Computed values

Formula & Method & Remark & Result \\
\hline
1L InSe contacted by 1T-TaSe$_{2}$ & r2SCAN+rVV10 & - & unrelaxed work of separation 0.247 J/m²; spacing 3.391 Å; work function of the contact 4.835 eV; change of vacuum level on adding the sheet -0.005 eV \\
1L GeS contacted by Cr(110) & r2SCAN+rVV10 & the sheet didn't stay whole & unrelaxed work of separation 5.17 J/m²; work function of the contact 5.18 eV; change of vacuum level on adding the sheet 0.528 eV \\
1L ZrS$_{3}$ contacted by 1T-TaSe$_{2}$ & r2SCAN+rVV10 & - & unrelaxed work of separation 0.276 J/m²; spacing 3.37 Å; work function of the contact 4.83 eV \\
1L HfSe$_{2}$ contacted by VSe$_{2}$ & r2SCAN+rVV10 & - & unrelaxed work of separation 0.266 J/m²; spacing 3.413 Å; work function of the contact 5.226 eV; change of vacuum level on adding the sheet 0.002 eV \\
monolayer MoSi2N4 on TiSe2 & r2SCAN+rVV10 & - & unrelaxed work of separation 0.297 J/m²; spacing 3.37 Å; work function of the contact 5.444 eV; change of vacuum level on adding the sheet -0.161 eV \\
1L arsenene contacted by NbS$_{2}$ & r2SCAN+rVV10 & - & unrelaxed work of separation 0.299 J/m²; spacing 3.22 Å; work function of the contact 6.27 eV; change of vacuum level on adding the sheet -0.818 eV \\
1L WSi$_{2}$N$_{4}$ contacted by PtTe & r2SCAN+rVV10 & - & unrelaxed work of separation 0.302 J/m²; spacing 3.515 Å; work function of the contact 4.761 eV; change of vacuum level on adding the sheet -0.183 eV \\
1L PdSe$_{2}$ contacted by Ru(10-10) & r2SCAN+rVV10 & the sheet didn't stay whole & unrelaxed work of separation 4.457 J/m²; spacing 1.712 Å; work function of the contact 4.840 eV; change of vacuum level on adding the sheet 0.331 eV \\
monolayer PdS2 on Sn(100) & r2SCAN+rVV10 & - & unrelaxed work of separation 0.454 J/m²; spacing 2.92 Å; work function of the contact 4.17 eV; change of vacuum level on adding the sheet 0.302 eV \\
1L Bi$_{2}$Te$_{3}$ contacted by Re(0001) & r2SCAN+rVV10 & - & unrelaxed work of separation 1.698 J/m²; spacing 2.411 Å; work function of the contact 4.882 eV; change of vacuum level on adding the sheet -0.506 eV \\
monolayer MoSe2 on VSe2 & r2SCAN+rVV10 & - & unrelaxed work of separation 0.358 J/m²; spacing 3.23 Å; work function of the contact 5.22 eV; change of vacuum level on adding the sheet -0.187 eV \\
monolayer GaS on Tl(0001) & r2SCAN+rVV10 & - & unrelaxed work of separation 0.331 J/m²; spacing 3.18 Å; work function of the contact 3.62 eV; change of vacuum level on adding the sheet 0.238 eV \\
1L PdSe$_{2}$ contacted by ZrC(100) & r2SCAN+rVV10 & the sheet didn't stay whole & unrelaxed work of separation 1.10 J/m²; spacing 2.62 Å; work function of the contact 4.00 eV; change of vacuum level on adding the sheet 0.969 eV \\
monolayer WSSe (S side down) on Ti(10-11) & r2SCAN+rVV10 & the sheet didn't stay whole & unrelaxed work of separation 3.26 J/m²; spacing 1.63 Å; work function of the contact 4.06 eV; change of vacuum level on adding the sheet 0.190 eV \\
1L MoSi$_{2}$N$_{4}$ contacted by Mo(111) & r2SCAN+rVV10 & - & unrelaxed work of separation 0.516 J/m²; spacing 2.67 Å; work function of the contact 4.10 eV; change of vacuum level on adding the sheet -0.640 eV \\
1L GaSe contacted by ZrSiTe & r2SCAN+rVV10 & - & unrelaxed work of separation 0.237 J/m²; spacing 3.642 Å; work function of the contact 4.904 eV; change of vacuum level on adding the sheet -0.036 eV \\
1L MoSe$_{2}$ contacted by Al(111) & r2SCAN+rVV10 & - & unrelaxed work of separation 0.416 J/m²; spacing 3.15 Å; work function of the contact 4.05 eV \\
1L WSe$_{2}$ contacted by NbC(100) & r2SCAN+rVV10 & - & unrelaxed work of separation 0.536 J/m²; spacing 3.18 Å; work function of the contact 3.71 eV; change of vacuum level on adding the sheet 0.143 eV \\
1L PtSe$_{2}$ contacted by Hf(0001) & r2SCAN+rVV10 & - & unrelaxed work of separation 2.460 J/m²; spacing 2.241 Å; work function of the contact 4.551 eV; change of vacuum level on adding the sheet 0.403 eV \\
1L ZrNCl contacted by Pd(111) & r2SCAN+rVV10 & - & unrelaxed work of separation 0.521 J/m²; spacing 2.72 Å; work function of the contact 5.33 eV; change of vacuum level on adding the sheet -0.578 eV \\
1L BiOCl contacted by TiC(100) & r2SCAN+rVV10 & - & unrelaxed work of separation 0.321 J/m²; spacing 3.17 Å; work function of the contact 4.63 eV; change of vacuum level on adding the sheet -0.0679 eV \\
1L InSe contacted by Cu(110) & r2SCAN+rVV10 & - & unrelaxed work of separation 0.928 J/m²; spacing 2.306 Å; work function of the contact 4.479 eV \\
1L SnSe contacted by Sc(0001) & r2SCAN+rVV10 & the sheet didn't stay whole & unrelaxed work of separation 4.26 J/m²; work function of the contact 3.73 eV; change of vacuum level on adding the sheet 0.873 eV \\
1L SnO contacted by Td-MoTe$_{2}$ & r2SCAN+rVV10 & - & unrelaxed work of separation 0.206 J/m²; spacing 3.735 Å; work function of the contact 4.649 eV; change of vacuum level on adding the sheet -0.051 eV \\